Calculated properties

r²SCAN gives MnPd3Ga2 (P4/mmm) a mean Bader charge (Mn) of 0.82 e, a mean Bader charge (Pd) of -0.66 e and a mean Bader charge (Ga) of 0.57 e.
r2SCAN+rVV10 with HSE06 band edges predicts that LiCl(100) [Fm-3m] on top of BeSe(100) [F-43m] has a valence offset (film less substrate) of -3.56 eV and a conduction offset (film less substrate) of 0.993 eV.
r2SCAN+rVV10 predicts that InGaAs₂(001) [P-4m2] [zincblende (100)] with a Ga₂O₃(100) [C2/m] overlayer has a work of separation of 0.58 J/m², a shortest distance across of 2.05 Å and an interface dipole of -0.25 eV.
r2SCAN+rVV10 predicts that C₁₂H₁₄O₅S (P-1) has an energy above hull of 373 meV/atom, a cohesive energy of 4.62 eV/atom and a density of 1.58 g/cm³.
r²SCAN gives KSc2FeO6 (R-3) a volume of 12.8 Å³ per atom.
r²SCAN gives amorphous SiLaOx (Si:La = 64:36) (remark: a learned potential made the glass) a formation energy of -3.211 eV/atom.
r2SCAN+rVV10 shifted to the HSE06 gap gives C15H12Cl2N2O2 (P-1) a refractive index at long wavelengths of 1.88, an electronic permittivity of 3.55, a refractive index at 589 nm of 1.99, a birefringence at long wavelengths of 0.635, a birefringence at 589 nm of 0.812 and a Abbe number of 9.5.
r²SCAN gives AlAuTi₂ (P4/mmm) a magnetisation of 0.37 T and a spin polarisation at Fermi level of 34 %.
r2SCAN with HSE06 band edges predicts that Li on the Ca site (Li_Ca) in CCaN₂ (R-3m) (remark: further charges may be stable) has a zero phonon line (electron capture at charge 0) of 3.87 eV, a relaxation energy (electron capture at charge 0) of 0.72 eV, a mean phonon energy (electron capture at charge 0) of 65 meV, a lower bound on the Huang Rhys factor (electron capture at charge 0) of 11.1, a classical barrier to nonradiative capture (electron capture at charge 0) of 3.45 eV and an emission peak if radiative (electron capture at charge 0) of 3.15 eV.
PBE0 predicts that the vacancy–vacancy complex (V_O–V_O) in sinoite (N₂OSi₂) has a transition level above valence band (+2/0) of 1.68 eV, a transition level above valence band (0/-1) of 5.62 eV and a transition level above valence band (-1/-2) of 6.32 eV.
r2SCAN+SOC predicts that AuPd₂V (Cmcm) has an orbital moments (spins along a, Pd) of 0.002 μB and an orbital moments (spins along b, Pd) of 0.011 μB.
SOGGA predicts that NbTa₂W₅ (Amm2) has a density of states within about 0.4 eV of the Fermi level of 0.519 states/eV per atom and an energy relative to the I4/mmm order of 3.502 meV/atom.
r²SCAN gives CoGeRuZr (F-43m) a density of 9.155 g/cm³, a mean distance to the nearest neighbour of 2.672 Å, a lattice constant a of 6.171 Å and a mean distance from the Ge site to its 8 nearest neighbours of 2.672 Å.
r2SCAN+rVV10 predicts that Sr5SeS4 (C2/m) (at 300 K) has a median free path (heat carriers) of 47 nm, a median speed (heat carriers) of 2.5 km/s and a median lifetime (heat carriers) of 18 ps.
r2SCAN+U gives AgFNiO₄S (P-1) a volume of 11.8 Å³ per atom.
r²SCAN predicts that Ba₂Si₃ (Cmcm) has an interband ε2 (3 eV) of 14 and an interband ε2 (5 eV) of 7.6.
HSE06 predicts that Ag₂SnTe₂ (Pm) has a calculated band gap of 0.63 eV.
r2SCAN+rVV10 gives CsMnS2 (C2/c) an energy of formation of -1.19 eV per atom.
r2SCAN+rVV10 gives ScYZn (Pnma) (remark: only rough, in a semimetal) a ratio of the second-greatest to the greatest of the three principal plasma energies of 0.95.
DD-r2SCANH with spin-orbit coupling predicts that HfMgSe₃ (R-3) has an excess of the least direct gap over the band gap by DD-r2SCANH of 0.61 eV.
r2SCAN+SOC gives ScCoSb (P-62m) an orbital moments (spins along c, Co) of 0.056 μB and an orbital moments (spins along a, Co) of 0.059 μB.
r2SCAN+rVV10 predicts that CuPt-ordered GaAlAs2 (R3m) (remark: without LO-TO splitting) has a top optical phonon of 367 cm⁻¹.
r2SCAN+DMFT at 600 K with J = 0 eV and a fixed double counting predicts that Ti3SnO (Pm-3m) (j: 0.0, double counting: fixed, bands: r2scan, kelvin: 600) has a magnetic ions' share of the states at the poorer edge of the gap by DMFT, taken as 0 if there is no gap or a wide band sets it of 0.00 %.
r²SCAN predicts that AgCd₂GaS₄ (I-42m) has an elastic constant (C11) of 80.2 GPa, an elastic constant (C12) of 56.5 GPa, an elastic constant (C13) of 56.3 GPa, an elastic constant (C33) of 74.5 GPa, an elastic constant (C44) of 26.3 GPa and an elastic constant (C66) of 28.4 GPa.
r²SCAN gives SrCeNi2Ge4 (Amm2) an electrons per atom (filled shells, Ge 4s) of 1.4, a band centre from the Fermi level (filled shells, Ge 4s) of -8.73 eV, an electrons per atom (filled shells, Ge 4p) of 3.0 and a band centre from the Fermi level (filled shells, Ge 4p) of -2.95 eV.
r²SCAN gives SnY₂Zn₂ (P4/mbm) a plasma frequency of 2.78 eV, a rms Fermi velocity of 4.57 ×10⁵ m/s, a resistivity times mean free path of 32.4 ×10⁻¹⁶ Ω m², a lowest plasma frequency of 2.72 eV, a highest plasma frequency of 2.90 eV and a resistivity times mean free path along best axis of 28.8 ×10⁻¹⁶ Ω m².
HSE06+SOC predicts that the interface of InGaAs (In content 18.75%) with InGaP (In content 56.25%) (substrate: GaAs(110)) has an electron barrier from the first layer into the second of 0.267 eV, a hole barrier from the first layer into the second of 0.527 eV, a calculated first layer's gap of 1.057 eV and a calculated second layer's gap of 1.851 eV.
r2SCAN+U predicts that Ca₂O₆VZr (P2₁/c) has a bulk modulus of 177 GPa.
r2SCAN+rVV10 with HSE06 band edges predicts that SnO(001) [P4/nmm] on top of GaN(11-20) [P6₃mc] has a valence offset (film less substrate) of 1.18 eV and a conduction offset (film less substrate) of -1.78 eV.
r²SCAN predicts that Ag₂CoCr₂S₆ (C2/m) has a mean on site force constant (Ag) of 82 N/m, a mean on site force constant (Co) of 241 N/m, a mean on site force constant (Cr) of 183 N/m and a mean on site force constant (S) of 161 N/m.
r²SCAN predicts that Zr5Pb3Sb (P63/mcm) has a field gradient Vzz (Pb) of 14.9 ×10²¹ V/m², a field gradient's asymmetry (Pb) of 0.91, a field gradient Vzz (Sb) of 24.0 ×10²¹ V/m², a field gradient's asymmetry (Sb) of 0.00, a quadrupole coupling size (Sb) of 315 MHz and a highest NQR line (Sb) of 94.4 MHz.
r2SCAN+rVV10 gives As on the Se site (As_Se) (site 1 of 3) in Mo₃Se₆Te₂W (Cm) (1 out of 12) a lattice constant a of 6.743 Å, a lattice constant b of 26.45 Å, a lattice constant c of 3.373 Å, a mean distance from the doped site to its 3 nearest neighbours of 2.526 Å and a change in volume per atom of -1.069 %.